First-principles data

- vanadium diselenide (VSe2) [No. 186]: PBEsol+DMFT electronic heat capacity coefficient γ 14.079 mJ/(mol K²)
- Fe3Co2Ni [No. 12], at 9 GPa: PBEsol+DMFT electronic heat capacity coefficient γ 76.32 mJ/(mol K²)
- HoCo3B2 [P6/mmm]: PBEsol+DMFT electronic heat capacity coefficient γ 8.808 mJ/(mol K²)
- Y2MgIr3Ge4 [No. 115]: r²SCAN energy above hull 91 meV/atom, cohesive energy 5.42 eV/atom, states at Fermi level 0.44 per eV per atom, unenhanced Sommerfeld coefficient 10.5 mJ/(mol K²), density 9.69 g/cm³, formation energy with spin-orbit coupling -0.734 eV/atom
- Ni2InP [No. 59]: r²SCAN energy above hull 0.0 meV/atom, cohesive energy 4.20 eV/atom, states at Fermi level 0.39 per eV per atom, unenhanced Sommerfeld coefficient 3.68 mJ/(mol K²), density 7.59 g/cm³
- NbPdZn2 [No. 123], (1 1 0) surface, 4.1 Å film: PBEsol+DMFT electronic heat capacity coefficient γ 11.048 mJ/(mol K²)
- ScCu3Zn2 [No. 194]: r²SCAN energy above hull 52 meV/atom, cohesive energy 3.31 eV/atom, states at Fermi level 0.50 per eV per atom, unenhanced Sommerfeld coefficient 7.08 mJ/(mol K²), density 7.14 g/cm³
- Ti2SSe2Te [P3m1]: PBEsol+DMFT electronic heat capacity coefficient γ 4.890 mJ/(mol K²)